First-principles data

compound  symmetry  case  method  largest Y–ligand distance in the first coordination shell [Å]  strain perpendicular to the (001) plane [%]
As5 S1 Y6  #12  +1% equibiaxial strain in (001)  r²SCAN  2.912  -0.732